First-principles data

When p-type transport in SnY2Te4 (C2/m, No. 12) is calculated with r2SCAN with spin–orbit coupling (remark: The undoped crystal's own electrons and holes change the coefficient by 10 μV/K or more up to 10¹⁸ per cm³ at 600 K and up to 10¹⁹ at 900 K, and the second set's often at heavier doping and lower temperature too. Those values, of which some even have their sign reversed, hang on the gap, and on giving electrons and holes the same relaxation time. r2SCAN usually makes a gap too narrow. HSE06 gives these bands a gap of 0.77 eV), the Seebeck coefficient at 300 K (doping 1e+18 per cm³) is 445 μV/K, the Seebeck coefficient at 300 K (doping 1e+19 per cm³) is 252 μV/K, the Seebeck coefficient at 300 K (doping 1e+20 per cm³) is 97 μV/K and the Seebeck coefficient at 300 K (doping 1e+21 per cm³) is 27 μV/K.

When conduction-band electrons in half-Heusler PtYSb is calculated with HSE06 with spin–orbit coupling, the Seebeck coefficient at 300 K (doping 1e+18 per cm³) is -459 μV/K, the Seebeck coefficient at 300 K (doping 1e+19 per cm³) is -316 μV/K, the Seebeck coefficient at 300 K (doping 1e+20 per cm³) is -203 μV/K and the Seebeck coefficient at 300 K (doping 1e+21 per cm³) is -65 μV/K.